Computed values

GGA-PBEsol predicts that Bi2In7 in P-31m, no. 162 has a volume of the conventional unit cell (Z = 1) of 240.9 Å³. vdW-DF3-opt2 gives AuBaP in P63/mmc, no. 194 a volume of the conventional unit cell (Z = 2) of 153.4 Å³. HISS+SOC gives LiLuNiSn in F-43m, no. 216 a volume of the conventional unit cell of 263.6 Å³ and a number of formula units Z of 4. GGA-PBEsol predicts that CsNa5O12Rb6 in Pmm2, no. 25 has a volume of the conventional unit cell of 447.7 Å³ and a number of atoms in the cell of 24. r²SCAN predicts that O5SbV in C2/c, no. 15 has a volume of the conventional unit cell (28 atoms) of 403.3 Å³. GAM gives BaYBi in I4/mmm a volume of the conventional unit cell of 485.1 Å³ and a number of atoms in the cell of 12. r²SCAN predicts that CuLaZn3 in Cmcm, no. 63 has a volume of the conventional unit cell of 374.8 Å³, a number of formula units Z of 4 and a volume per atom of 18.74 Å³. r²SCAN gives Ni7SbAs2 in I4/mmm a volume of the conventional unit cell of 259.0 Å³ and a number of atoms in the cell of 20. r²SCAN predicts that ordered Hg0.5Zn0.5BeS2 in I-42m, no. 121 has a volume of the conventional unit cell (16 atoms) of 290.9 Å³. r2SCAN+SOC gives Ge2La3SiZn3 in R32, no. 155 a volume of the conventional unit cell (hexagonal axes) of 621.1 Å³, a number of atoms in the cell of 27 and a volume per atom of 23.00 Å³. CHGNet 0.3.0 (machine-learned potential) predicts that Ru2Rh in P-3m1 has a volume of the conventional unit cell of 84.16 Å³, a number of atoms in the cell of 6 and a volume per atom of 14.03 Å³. SOGGA gives Cd4HgSeTe4 in I-4m2, no. 119 a volume of the conventional unit cell of 652.6 Å³ and a number of formula units Z of 2. r²SCAN gives AlInMg2O5 in R3m, no. 160 a volume of the conventional unit cell (hexagonal axes) of 305.4 Å³ and a number of atoms in the cell of 27. PBE0 gives Co2Na7O6 in C2/c, no. 15 a volume of the conventional unit cell of 858.6 Å³ and a number of formula units Z of 4. r²SCAN gives C14 HfAl2 in P63/mmc a volume of the conventional unit cell (12 atoms) of 204.4 Å³ and a volume per atom of 17.03 Å³. GFN1-xTB (tight binding) gives O2Ru in I41/amd, no. 141 a volume of the conventional unit cell (Z = 4) of 146.1 Å³.